Crystal & Symmetry & Method & Remark & Result \\
\hline
CsI₄ & P2₁/c, no. 14 & r2SCAN+rVV10 & - & unit cell volume 912.4 Å³; number of formula units Z 4 \\
ordered Sc₀.₅In₀.₅N & R3̄m, no. 166 & DFT-PBEsol & - & unit cell volume (hexagonal axes, 12 atoms) 141.8 Å³ \\
Cu₃Cr & I4/mmm, no. 139 & mBEEF & - & unit cell volume 98.44 Å³; number of formula units Z 2 \\
antiperovskite NiFe₃N & - & DFT (r2SCAN) & - & unit cell volume 53.40 Å³; number of atoms in the cell 5 \\
CoCrP & Pnma, no. 62 & DFT (r2SCAN) & - & unit cell volume 137.8 Å³; number of formula units Z 4 \\
ZnCd4S4Se & P1 & DFT-PBEsol & - & unit cell volume 240.4 Å³; number of formula units Z 1; volume per atom 24.04 Å³ \\
Co4IrPtPd2Si4 & I-42m & MACE-MPA-0 (machine-learned potential) & - & unit cell volume (Z = 2) 332.6 Å³ \\
SnIn₂Ag & Cmmm, no. 65 & PET-OMat-S (machine-learned potential) & doubtful: it relaxed to a cell whose proportions differ from the given one's by over 8% & unit cell volume 200.4 Å³; number of atoms in the cell 8; volume per atom 25.05 Å³ \\
InCeNSe₂ & R3̄m, no. 166 & DFT (r2SCAN) & - & unit cell volume (hexagonal axes, 30 atoms) 679.8 Å³; volume per atom 22.66 Å³ \\
Rh2CuGe & Fm-3m & rSCAN & - & unit cell volume (16 atoms) 209.2 Å³ \\
Mn₂Bi₂S₅ & R3̄m, no. 166 & DFT (r2SCAN) & - & unit cell volume (hexagonal axes) 675.3 Å³; number of formula units Z 3 \\
Mg₂CaSb₂ & P3̄m1, no. 164 & DFT (r2SCAN) & - & unit cell volume 142.7 Å³; number of formula units Z 1 \\
LiYBaTe₃ & P2₁/m, no. 11 & MACE-MPA-0 (machine-learned potential) & - & unit cell volume (Z = 2) 412.0 Å³ \\
GeC₅ & P3m1, no. 156 & PET-MAD-S 1.6 (machine-learned potential) & - & unit cell volume 45.54 Å³; number of atoms in the cell 6; volume per atom 7.590 Å³ \\
AlW & P4/mmm, no. 123 & DFT-PBE & - & unit cell volume 31.06 Å³; number of formula units Z 1 \\
WTaSe₄ & P6̄m2, no. 187 & rev-vdW-DF2 & - & unit cell volume (Z = 1) 127.7 Å³; volume per atom 21.28 Å³ \\
Al₂Mg₂S₅ & P3̄m1, no. 164 & r2SCAN+rVV10 & - & unit cell volume (Z = 1) 178.7 Å³ \\
TiSnO4 & Pmn21 & CHGNet 0.3.0 (machine-learned potential) & - & unit cell volume (12 atoms) 139.3 Å³; volume per atom 11.61 Å³ \\
SnCo₄Sc₈Sb₃ & Cm, no. 8 & DFT (r2SCAN) & - & unit cell volume 614.0 Å³; number of formula units Z 2 \\
NiIrTiGe & I4̄m2, no. 119 & DFT-PBEsol & - & unit cell volume 106.6 Å³; number of atoms in the cell 8 \\
Zn2GaCr3Se8 & R-3m & hybrid DFT (HSE06) & - & unit cell volume (hexagonal axes, 42 atoms) 889.6 Å³; volume per atom 21.18 Å³ \\
Ru₃FeCo₄ & Im3̄m, no. 229 & SCAN+rVV10 & - & unit cell volume 198.8 Å³; number of formula units Z 2 \\
GaLaOSe₂ & Pca2₁, no. 29 & DFT (r2SCAN) & - & unit cell volume 441.0 Å³; number of formula units Z 4 \\
Al₄Fe₅W & P4/mmm, no. 123 & PET-OMat-S (machine-learned potential) & doubtful: it relaxed to a cell whose proportions differ from the given one's by over 8% & unit cell volume (10 atoms) 121.8 Å³ \\
MgZnSn2As4 & I-4 & WC & - & unit cell volume 420.1 Å³; number of formula units Z 2 \\
WRuNb₂O₈ & P1̄, no. 2 & DFT-PBE & - & unit cell volume (12 atoms) 126.6 Å³ \\
2H-ZnSe & - & DFT-PBE & - & unit cell volume (Z = 2) 94.25 Å³; volume per atom 23.56 Å³ \\
ZrSiO4 & Cmmm & r2SCAN+D3(BJ) & - & unit cell volume 122.7 Å³; number of formula units Z 2 \\
Ag₄TiSc & P4/mmm, no. 123 & PET-OMat-S (machine-learned potential) & - & unit cell volume (Z = 1) 108.4 Å³ \\
CuLuS₂ & P3m1, no. 156 & DFT (LDA) & - & unit cell volume (Z = 1) 72.67 Å³ \\
AgCuNi2F8 & Cmmm & r2SCAN+U & - & unit cell volume (24 atoms) 288.5 Å³ \\
NaCl-type SrS & - & revPBE+D3(BJ) & - & unit cell volume 214.3 Å³; number of formula units Z 4 \\